Zn6NbTi [P4/mmm] by DFT (r2SCAN) → distance between the nearest titanium and zinc atoms 2.75 angstrom, NN Zn–Zn separation 2.75 angstrom, distance between the nearest niobium and zinc atoms 2.76 angstrom
In3ZrF7 [P1] by r²SCAN+rVV10 → distance between the nearest zirconium and fluorine atoms 2.00 angstrom, distance between the nearest indium and fluorine atoms 2.23 angstrom
TlTbCdCl6 [P-31c] by r²SCAN+rVV10 → distance between the nearest cadmium and chlorine atoms 2.63 angstrom, distance between the nearest terbium and chlorine atoms 2.65 angstrom, distance between the nearest thallium and chlorine atoms 3.16 angstrom
C32H30N6O6V2 [P-1] by r²SCAN+rVV10 → distance between the nearest hydrogen and carbon atoms 1.08 angstrom, distance between the nearest carbon and oxygen atoms 1.33 angstrom, distance between the nearest nitrogen and carbon atoms 1.33 angstrom, NN C–C separation 1.38 angstrom, distance between the nearest vanadium and oxygen atoms 1.63 angstrom
Y4ZnC2Bi [P-6m2] by DFT (r2SCAN) → distance between the nearest yttrium and carbon atoms 2.48 angstrom, distance between the nearest yttrium and zinc atoms 3.13 angstrom, distance between the nearest yttrium and bismuth atoms 3.33 angstrom
ZnCu3Nb2 [P63/mmc] by DFT (r2SCAN) → NN Cu–Cu separation 2.42 angstrom, distance between the nearest copper and zinc atoms 2.45 angstrom, distance between the nearest niobium and copper atoms 2.83 angstrom
PuCe2K3Te6 [C2/m] by r²SCAN+rVV10 → distance between the nearest plutonium and tellurium atoms 3.16 angstrom, distance between the nearest cerium and tellurium atoms 3.20 angstrom, distance between the nearest potassium and tellurium atoms 3.50 angstrom
BiPtBaSb [Cmcm] by r²SCAN+rVV10 → distance between the nearest platinum and antimony atoms 2.68 angstrom, distance between the nearest platinum and bismuth atoms 2.79 angstrom, distance between the nearest barium and antimony atoms 3.57 angstrom
KNpO5C [P63/mmc] by r²SCAN+U → distance between the nearest carbon and oxygen atoms 1.28 angstrom, distance between the nearest neptunium and oxygen atoms 1.81 angstrom, distance between the nearest potassium and oxygen atoms 3.01 angstrom
Mn2Ge2O7 [C2/m] by r²SCAN+U → distance between the nearest germanium and oxygen atoms 1.72 angstrom, distance between the nearest manganese and oxygen atoms 1.93 angstrom
Sn2PdSr2 [C2/m] by DFT (r2SCAN) → distance between the nearest palladium and tin atoms 2.74 angstrom, distance between the nearest strontium and tin atoms 3.38 angstrom
Ga2Ir2CoMnV2 [P-4m2] by DFT (r2SCAN) → distance between the nearest cobalt and gallium atoms 2.55 angstrom, distance between the nearest iridium and gallium atoms 2.55 angstrom, distance between the nearest vanadium and iridium atoms 2.58 angstrom, distance between the nearest vanadium and manganese atoms 2.58 angstrom
ScSbO4 [Cmmm] by DFT (r2SCAN) → distance between the nearest antimony and oxygen atoms 1.95 angstrom, distance between the nearest scandium and oxygen atoms 2.07 angstrom
W4ZrO12 [I4/mmm] by r²SCAN+U → distance between the nearest tungsten and oxygen atoms 1.90 angstrom, distance between the nearest zirconium and oxygen atoms 2.23 angstrom
C10H9N3O2S2 [P-1] by r²SCAN+rVV10 → distance between the nearest carbon and sulfur atoms 1.67 angstrom
WNbRbO6 [Imma] by DFT (r2SCAN) → distance between the nearest tungsten and oxygen atoms 1.90 angstrom, distance between the nearest niobium and oxygen atoms 1.96 angstrom, distance between the nearest rubidium and oxygen atoms 3.14 angstrom
Bi3Ca4 [I-43d] by r²SCAN+rVV10 → distance between the nearest calcium and bismuth atoms 3.23 angstrom
Mn3Sb2O4Br4 [Cmce] by r²SCAN+U+rVV10 → distance between the nearest antimony and oxygen atoms 1.94 angstrom, distance between the nearest manganese and oxygen atoms 1.99 angstrom, distance between the nearest manganese and bromine atoms 2.71 angstrom
Pd2CoZr6 [P-62m] by DFT (r2SCAN) → distance between the nearest zirconium and cobalt atoms 2.52 angstrom, distance between the nearest zirconium and palladium atoms 2.90 angstrom
Ga5CuNi6 [Cmmm] by DFT (r2SCAN) → distance between the nearest nickel and gallium atoms 2.43 angstrom, distance between the nearest nickel and copper atoms 2.50 angstrom
TiMnMgS4 [Imma] by DFT (r2SCAN) → distance between the nearest magnesium and sulfur atoms 2.42 angstrom, distance between the nearest titanium and sulfur atoms 2.45 angstrom, distance between the nearest manganese and sulfur atoms 2.48 angstrom
Ca2Mn2As2N [I4/mmm] by DFT (r2SCAN) → distance between the nearest manganese and nitrogen atoms 2.06 angstrom, distance between the nearest calcium and nitrogen atoms 2.46 angstrom, distance between the nearest manganese and arsenic atoms 2.82 angstrom
PtPdSc [P63/mmc] by DFT (r2SCAN) → distance between the nearest scandium and palladium atoms 2.61 angstrom, NN Pt–Pt separation 2.77 angstrom
PaS3 [P21/m] by r²SCAN+rVV10 → NN S–S separation 2.13 angstrom, distance between the nearest protactinium and sulfur atoms 2.61 angstrom